Crystal; Space group; Case; Theory; Remark; Result; observed
As₅Te₇I; #8; -; r2SCAN+rVV10; -; "effective mass of holes in the b direction 0.19 m_0; effective mass of holes at an angle of 4° to [101̄] 1.2 m_0; effective mass of holes at an angle of 3° to [101] 3.3 m_0"; -
AgMg2InS4; Pmn21; -; HSE06; -; calculated E_g 2.87 eV; -
SiSe; Cmc21; -; r2SCAN+rVV10 and r2SCAN; -; "C44 9.7 GPa; C55 13.1 GPa; C66 20.2 GPa"; -
Li₄Ca₂MgSi₂N₆; #12; Zn(Li), defect formation energy minimized over growth conditions; r2SCAN with HSE06 band edges; -; formation energy with the Fermi level at midgap 1.23 eV; -
MgZr₅; #123; -; r2SCAN; -; average Bader volume of Zr 25.6 Å³; -
La₂CoInGa; #123; -; r2SCAN; -; "average La Bader charge 1.20 e; average Co Bader charge -0.92 e; average In Bader charge -1.11 e; average Ga Bader charge -0.37 e"; -
LaFClI; #160; under biaxial strain of +1.5% in the (0001) plane; r2SCAN+D3(BJ); -; lowest optical-branch frequency at the BZ center (negative for an imaginary mode) 77.83 cm^-1; -
CrRhIr₂; #40; -; r2SCAN; -; formation energy from the elements -0.18 eV per atom; -
KF₂; #139; -; PBEsol; -; Γ-point frequency of the computational cell's topmost phonon branch 430.4 cm^-1; -
Mo2InC; P-6m2; -; PET-OMAD-S (machine-learned potential); -; mean atomic volume 14.1 Å^3/atom; -
Cr(O₂)F₄; #2; -; r2SCAN+rVV10; -; bulk modulus B_0 20 GPa; -
Fm-3m Co2FeGa(110) on Pnma GdScO3(001); -; -; r2SCAN+rVV10 with HSE06 band edges; "this method failed a lab check: a barrier's change between two metals on one substrate; 4f levels left out"; "φ_Bn 3.10 eV; φ_Bp 3.18 eV"; -
cesium orthoborate; #55; -; r2SCAN; -; "m*_h,∥c 8.0 m_0; effective mass of holes in the b direction 21 m_0"; -
vanadium(IV) selenide; #160; ultrathin sheet, 2-layer slab; rVV10; -; cleavage energy 0.46 J m-2; -
B82-Zr₂Al; -; -; r2SCAN-L; -; mean atomic volume 20.5 Å^3/atom; -
CoMn₄O₈; #12; -; r2SCAN; -; calculated total gap width in the non-metallic spin channel 1.78 eV; -
Ag2Sc2ZrS6; P-31m; holes; HSE06 + spin-orbit coupling; -; "thermopower at 900 K for a doping level of 1e+18 cm⁻³ 733 μV K⁻¹; thermopower at 900 K for a doping level of 1e+19 cm⁻³ 535 μV K⁻¹; thermopower at 900 K for a doping level of 1e+20 cm⁻³ 337 μV K⁻¹; thermopower at 900 K for a doping level of 1e+21 cm⁻³ 143 μV K⁻¹"; -
Y₂Ru₃IrGe₄; #115; -; r2SCAN; -; "Fermi-level DOS projected onto Y 4d orbitals (per eV per Y atom) 0.58; Fermi-level DOS projected onto Ru 4d orbitals (per eV per Ru atom) 0.54; Fermi-level DOS projected onto Ir 5d orbitals (per eV per Ir atom) 0.25; Fermi-level DOS projected onto Ge 4s orbitals (per eV per Ge atom) 0.027; Fermi-level DOS projected onto Ge 4p orbitals (per eV per Ge atom) 0.15"; -
Zr₅Sb₄; #193; -; r2SCAN; -; "σ_abs/V for a small spherical nanoparticle in water at λ = 400–700 nm 16 μm²/μm³; σ_abs/V for a small spherical nanoparticle in water at λ = 700–1350 nm 5.0 μm²/μm³"; -
calcite-type cadmium(II) carbonate; -; -; PBE+D3; -; formation energy from the elements -1.39 eV per atom; formation enthalpy = -750.6 kJ/mol
Pb₆SiO₈; #216; fixed Sn₆SiO₈ cell; MS1; -; "strong-absorption edge at α = 10 × 10⁴ cm⁻¹ 3.151 eV; reflectance (589 nm) 19.62 %; refractive index at 589 nm 2.590; extinction coefficient at 589 nm 0.000; refractive index at 193 nm 1.505; extinction coefficient at 193 nm 1.520"; -
beta-gallia; #12; Sn(Ga)–Oᵢ pair; r2SCAN; Sn_Ga–O_i(+1) is lower with its parts further apart; metastable (0/1+) defect level above the top of the valence band 1.68 eV; -
ZrPtSTe3; Pm; -; HSE06+D3(BJ); -; calculated E_g 0.00 eV; -
La₂PtSi₃; #191; -; r2SCAN; -; "G 66.6 GPa; tensile modulus 164 GPa; Poisson's coefficient ν 0.23; crystal density 7.01 g/cm3; bulk modulus B 100 GPa; elastic anisotropy index Aᵁ 0.19"; -